We ran r2SCAN with HSE06 band edges on interstitial Ge in Ca2Ge [Fm-3m] (remark: further charges may be stable) and found that its ZPL (h⁺ capture at q = +1) is 0.61 eV, its relaxation energy E_rel (hole capture, initial charge +1) is 0.15 eV, its luminescence band maximum for radiative capture of a hole by the defect with charge +1 is 0.46 eV and its spectral width of the emission at T = 300 K (h⁺ capture, initial q = +1) is 0.21 eV.
When a Sc antisite on the Ag site (Sc_Ag) in delafossite AgScO2 is calculated with r2SCAN with HSE06 band edges, the ZPL (h⁺ capture at q = +1) is 2.00 eV, the relaxation energy E_rel (hole capture, initial charge +1) is 0.41 eV, the mean energy of the phonons coupled to hole capture by a centre of charge +1 is 45 meV, the classical activation barrier to radiationless hole capture at a centre of charge +1 is 1.56 eV, the luminescence band maximum for radiative capture of a hole by the defect with charge +1 is 1.59 eV and the spectral width of the emission at T = 300 K (h⁺ capture, initial q = +1) is 0.38 eV.
When a B-for-C substitution (B_C) in 4H-SiC (site 2a at 0 0 0.19) is calculated with HSE06 (remark: further charges may be stable), the zero-phonon line for electron capture in charge state 0 is 2.51 eV, the reorganization energy for electron capture by the q = 0 defect is 0.41 eV, the average phonon energy for electron capture in charge state 0 is 87 meV, the HR factor S, lower limit (e⁻ capture, charge state 0) is 4.7, the classical activation energy for non-radiative electron capture by a centre of charge 0 is 2.71 eV and the PL peak position for radiative electron capture by the 0 charge state is 2.10 eV.
When a Zn antisite on the Ga site (Zn_Ga) in zinc gallium selenide ZnGa2Se4 [P-42m] is calculated with r2SCAN with HSE06 band edges (remark: further charges may be stable), the zero-phonon line for electron capture in charge state 0 is 1.64 eV, the reorganization energy for electron capture by the q = 0 defect is 0.39 eV, the average phonon energy for electron capture in charge state 0 is 18 meV, the HR factor S, lower limit (e⁻ capture, charge state 0) is 21.5, the classical activation energy for non-radiative electron capture by a centre of charge 0 is 1.00 eV and the PL peak position for radiative electron capture by the 0 charge state is 1.25 eV.
We ran HSE06 on a Zr-for-Sc substitution (Zr_Sc) in wolframite-type ScNbO4 (remark: further charges may be stable) and found that its ZPL (h⁺ capture at q = 0) is 4.45 eV, its relaxation energy E_rel (hole capture, initial charge 0) is 0.92 eV, its mean energy of the phonons coupled to hole capture by a centre of charge 0 is 84 meV, its Huang–Rhys factor (lower bound) for hole capture in the 0 charge state is 11.0, its classical activation barrier to radiationless hole capture at a centre of charge 0 is 3.38 eV and its luminescence band maximum for radiative capture of a hole by the defect with charge 0 is 3.53 eV.
When Si on As's site in HoAsO4 [I41/amd] is calculated with r2SCAN with HSE06 band edges (remark: further charges may be stable), the zero-phonon line for electron capture in charge state 0 is 4.24 eV, the reorganization energy for electron capture by the q = 0 defect is 1.26 eV, the average phonon energy for electron capture in charge state 0 is 64 meV, the HR factor S, lower limit (e⁻ capture, charge state 0) is 19.6, the classical activation energy for non-radiative electron capture by a centre of charge 0 is 1.77 eV and the PL peak position for radiative electron capture by the 0 charge state is 2.98 eV.
We ran r2SCAN+rVV10 with HSE06 band edges on the Te self-interstitial (Te_i) in rock-salt PbTe (remark: further charges may be stable) and found that its zero-phonon line for electron capture in charge state +2 is 0.93 eV, its reorganization energy for electron capture by the q = +2 defect is 0.77 eV, its average phonon energy for electron capture in charge state +2 is 8 meV, its HR factor S, lower limit (e⁻ capture, charge state +2) is 94.6 and its classical activation energy for non-radiative electron capture by a centre of charge +2 is 0.01 eV.
We ran r2SCAN+rVV10 with HSE06 band edges on a Eu-for-Bi substitution (Eu_Bi) in Bi2TeS2 [R3m] (site 3a at 0 0 0.21) and found that its ZPL (h⁺ capture at q = -1) is 0.65 eV, its relaxation energy E_rel (hole capture, initial charge -1) is 0.13 eV, its luminescence band maximum for radiative capture of a hole by the defect with charge -1 is 0.51 eV and its spectral width of the emission at T = 300 K (h⁺ capture, initial q = -1) is 0.20 eV.
When a missing Se atom (V_Se) in tetradymite-type Bi2TeSe2 is calculated with r2SCAN+rVV10 with HSE06 band edges, the ZPL (h⁺ capture at q = 0) is 0.72 eV, the relaxation energy E_rel (hole capture, initial charge 0) is 0.30 eV, the mean energy of the phonons coupled to hole capture by a centre of charge 0 is 9 meV, the Huang–Rhys factor (lower bound) for hole capture in the 0 charge state is 33.1, the classical activation barrier to radiationless hole capture at a centre of charge 0 is 0.14 eV and the luminescence band maximum for radiative capture of a hole by the defect with charge 0 is 0.41 eV.
When interstitial H in KBH4 [P42/nmc] is calculated with r2SCAN with HSE06 band edges, the ZPL (h⁺ capture at q = -1) is 4.43 eV, the relaxation energy E_rel (hole capture, initial charge -1) is 1.46 eV, the luminescence band maximum for radiative capture of a hole by the defect with charge -1 is 2.97 eV and the spectral width of the emission at T = 300 K (h⁺ capture, initial q = -1) is 0.73 eV.
We ran r2SCAN with HSE06 band edges on a Ta-for-Mo substitution (Ta_Mo) in molybdenum oxide MoO3 [P63/m] and found that its zero-phonon line for electron capture in charge state 0 is 2.37 eV, its reorganization energy for electron capture by the q = 0 defect is 1.35 eV, its average phonon energy for electron capture in charge state 0 is 71 meV, its HR factor S, lower limit (e⁻ capture, charge state 0) is 19.0, its classical activation energy for non-radiative electron capture by a centre of charge 0 is 0.19 eV and its PL peak position for radiative electron capture by the 0 charge state is 1.02 eV.
We ran r2SCAN+rVV10 with HSE06 band edges on a Si-for-Al substitution (Si_Al) in silver cadmium aluminum telluride AgCd2AlTe4 [I-42m] and found that its ZPL (h⁺ capture at q = 0) is 1.50 eV, its relaxation energy E_rel (hole capture, initial charge 0) is 0.29 eV, its mean energy of the phonons coupled to hole capture by a centre of charge 0 is 16 meV, its Huang–Rhys factor (lower bound) for hole capture in the 0 charge state is 18.2, its classical activation barrier to radiationless hole capture at a centre of charge 0 is 1.26 eV and its luminescence band maximum for radiative capture of a hole by the defect with charge 0 is 1.21 eV.
When a missing Se atom (V_Se) in BaLaAuSeS2 [Cmcm] is calculated with r2SCAN+rVV10 with HSE06 band edges (remark: further charges may be stable), the zero-phonon line for electron capture in charge state +2 is 1.63 eV, the reorganization energy for electron capture by the q = +2 defect is 0.50 eV, the average phonon energy for electron capture in charge state +2 is 15 meV, the HR factor S, lower limit (e⁻ capture, charge state +2) is 34.5, the classical activation energy for non-radiative electron capture by a centre of charge +2 is 0.63 eV and the PL peak position for radiative electron capture by the +2 charge state is 1.13 eV.
When interstitial H in Mg2OSe [Pmmn] is calculated with r2SCAN with HSE06 band edges, the zero-phonon line for electron capture in charge state 0 is 1.84 eV, the reorganization energy for electron capture by the q = 0 defect is 1.26 eV, the average phonon energy for electron capture in charge state 0 is 34 meV, the HR factor S, lower limit (e⁻ capture, charge state 0) is 36.5 and the classical activation energy for non-radiative electron capture by a centre of charge 0 is 0.07 eV.
When the Al self-interstitial (Al_i) in hexagonal tungsten bronze-type AlF3 is calculated with r2SCAN with HSE06 band edges, the zero-phonon line for electron capture in charge state +3 is 5.54 eV, the reorganization energy for electron capture by the q = +3 defect is 3.14 eV, the PL peak position for radiative electron capture by the +3 charge state is 2.40 eV and the 300 K emission peak width (FWHM) for capture of a CBM electron by the +3 charge state is 1.00 eV.
We ran r2SCAN with HSE06 band edges on F on Sb's site in SrMgSbF [P4/nmm] and found that its ZPL (h⁺ capture at q = 0) is 0.91 eV, its relaxation energy E_rel (hole capture, initial charge 0) is 0.46 eV, its mean energy of the phonons coupled to hole capture by a centre of charge 0 is 27 meV, its Huang–Rhys factor (lower bound) for hole capture in the 0 charge state is 16.6, its classical activation barrier to radiationless hole capture at a centre of charge 0 is 0.11 eV and its luminescence band maximum for radiative capture of a hole by the defect with charge 0 is 0.45 eV.